DFT results

According to LDA, trigonal TlGeP (#156) has a density of electronic states g(E) within roughly 0.2 eV on either side of the Fermi level of 0.040 states/eV per atom. At the r2SCAN level, LaAmO4 (R-3m) shows a mean imaginary dielectric constant ε₂ due to interband transitions at wavelengths of 800 to 2500 nm of 5.3. According to r2SCAN+rVV10 with HSE06 band edges, a V_N center in triclinic C6H3N2SBr (#2) (site 2i at 0.31 0.73 0.94) has a number of unpaired electrons in the +1 charge state of 0.00, a number of unpaired electrons in the 0 charge state of 1 and a number of unpaired electrons in the -1 charge state of 0.00. At the r2SCAN+rVV10 level, trigonal SrMg5Bi4 (#164) (at 300 K) shows a median mean free path of heat-carrying phonons of 11 nm, a median speed of heat-carrying phonons of 1.5 km s⁻¹ and a median τph (heat carriers) of 8.4 ps. According to r2SCAN, hexagonal Ca2Au3In6 (#189) has a principal component of the electric field gradient at the calcium site of -0.28 ×10²¹ V/m², an EFG asymmetry parameter η at the Ca site of 0.00, a modulus of the calcium nuclear quadrupole coupling e²Qq/h of 0.280 MHz and a maximum calcium nuclear quadrupole resonance (NQR) frequency of 0.060 MHz. According to PBEsol, Zr3SiSe (Cmcm) (remark: without LO-TO splitting) has a highest-frequency Γ mode without LO–TO splitting of 358 cm^-1. At the HSE06 with spin–orbit coupling level, electrons in tetragonal CuSbAs2 (#122) shows a thermoelectric power at 900 K and a carrier density of 1e+18 cm⁻³ of -13 μV K⁻¹, a thermoelectric power at 900 K and a carrier density of 1e+19 cm⁻³ of -28 μV K⁻¹, a thermoelectric power at 900 K and a carrier density of 1e+20 cm⁻³ of -128 μV K⁻¹ and a thermoelectric power at 900 K and a carrier density of 1e+21 cm⁻³ of -101 μV K⁻¹. According to r2SCAN+rVV10, the anti-K2NiF4-type Ba4Sb2O(103) surface (terminated by half a layer of Ba over Sb, from the bulk band edges) has a VBM depth below vacuum of 2.00 eV. At the r2SCAN level, Sr2Rh3Ir (R-3m) shows a K0 of 128 GPa. According to r2SCAN, monoclinic Sc3Zr2S8 (#12) has a formation energy of -1.96 eV/atom. According to r2SCAN+rVV10, Ba2ZnGeO (P21/m) has an rms displacement of Ba along the a axis at 298 K of 0.100 Å, a √⟨u_b²⟩ of Ba at 298 K of 0.114 Å, a r.m.s. amplitude of thermal vibration of Ba along the c-axis at T = 298 K of 0.108 Å, an rms displacement of Zn along the a axis at 298 K of 0.096 Å, a √⟨u_b²⟩ of Zn at 298 K of 0.096 Å and a r.m.s. amplitude of thermal vibration of Zn along the c-axis at T = 298 K of 0.113 Å. At the r2SCAN level, tetragonal Ba11Sr4 (#136) shows a Ba 5d PDOS at EF (states/eV/Ba atom) of 1.01 and a Sr 4d PDOS at EF (states/eV/Sr atom) of 0.49. At the r2SCAN level, Zn on Cu's site next to Zn on Cu's site in Cu2O (Pn-3m) shows an E(2+/1+) - E_VBM of -0.05 eV and an E(1+/0) - E_VBM of 0.04 eV. At the r2SCAN level, trigonal Ca3Ni2Cu2Sb4 (#164) shows a mean imaginary dielectric constant ε₂ due to interband transitions at wavelengths of 800 to 2500 nm of 13. At the r2SCAN with HSE06 band edges level, a Si_N center in tetragonal CaCuN (#131) (in the growth that favours it most) (remark: further charges may be stable) shows a ΔHf (EF = E_VBM + Eg/2) of 6.04 eV. At the r2SCAN+rVV10 level, amorphous La-Zr-O-N (cation ratio La:Zr = 53:47, N/(N+O) = 0.25) (remark: a learned potential made the glass) shows a mass per unit volume of 5.912 g/cm³, an elastic modulus of 98.085 GPa, an average cation coordination number of 6.110, an average bond length of 2.338 Å and a ΔEf of -3.140 eV/atom. According to SG4, YScInN3 (P3m1) (-2.25% biaxial strain in the (10-10) plane) has a strain energy of 16.45 meV/atom and an average of the two in-plane principal stresses (tension taken as positive) of -9.430 GPa. According to r2SCAN+U, monoclinic Ca2BiMnO6 (#11) has an elastic constant C11 of 201 GPa, an elastic constant C12 of 84.2 GPa, an elastic constant C13 of 96.0 GPa, an elastic constant C22 of 234 GPa, an elastic constant C23 of 96.4 GPa and an elastic constant C33 of 246 GPa. At the r2SCAN+U level, monoclinic HoMnTeO6 (#15) (remark: 4f levels left out) shows an energy above the convex hull of 2 meV/atom, a crystal density of 6.64 g/cm³, a net moment of the non-4f electrons of 0.00 μB per formula unit and a formation enthalpy with spin-orbit coupling of -2.282 eV/atom. According to r2SCAN, the tetragonal ScZrBi(100) surface (#129) (10.6 Å film) has a workfunction of 3.72 eV. At the r2SCAN level, monoclinic La3Pt4Ga2 (#12) shows a density of states at the Fermi energy of 0.79 per eV per atom. According to r2SCAN, orthorhombic NaCaSb (#62) has a shear modulus G of 23 GPa and a Young's modulus E of 56 GPa. At the r2SCAN+rVV10 level, tetragonal NH4Te2 (#121) shows a plasma energy ħω_p of 6.70 eV, a root mean square (RMS) electron velocity on the Fermi surface of 15.2 ×10⁵ m/s, an electrical resistivity times electron MFP of 17.8 ×10⁻¹⁶ Ω m², a ħω_p,min of 0.31 eV, a maximum plasma frequency of 8.20 eV and a resistivity × MFP along the best axis of 11.9 ×10⁻¹⁶ Ω m². According to r2SCAN with spin–orbit coupling, tetragonal Sc2NiPt9 (#123) has an anisotropy constant K of 0.20 MJ/m³ and an E_MCA of 0.23 meV per magnetic atom. According to r2SCAN, Si(111) contacted by V2Ga5 has a specific interface energy γi of 1.21 J m⁻². At the r2SCAN+rVV10 level, tetragonal BaTiO3(100) with a δ-NbN(100) overlayer (remark: this method failed a lab check: work of separation) shows a work of separation of 1.79 J m⁻². According to MACE-MPA-0 (machine-learned potential), rhombohedral Ge7Sb (#160) has a formation energy of 0.24 eV/atom. At the r2SCAN+rVV10 level, hexagonal NaW3Te3 (#176) shows a K0 of 42 GPa. At the r2SCAN level, rhombohedral La3O3S (#148) shows a K0 of 90 GPa. At the r2SCAN level, MgHf2ZrN4 (Imma) shows a calculated band-gap energy of 0.00 eV. At the r2SCAN+U level, Co2O3F (Cmce) shows an elastic constant C11 of 317 GPa, an elastic constant C12 of 127 GPa, an elastic constant C13 of 147 GPa, an elastic constant C22 of 445 GPa, an elastic constant C23 of 63.5 GPa and an elastic constant C33 of 307 GPa. At the HSE06 level, KTlHgSnTe4 (I222) shows a calculated band-gap energy of 1.36 eV.